DFT results

UGeSe in I4/mmm by r2SCAN meta-GGA => density 9.54 g/cm³ [measured: UGeSe (phase not stated): density = 9.86 g/cm³ (tetragonal, calculated from lattice parameters)]
MgCu₂SiSe₂Te₂ in C2 by DFT (PBEsol) => hole mass (harmonic mean over directions) 0.274 m_e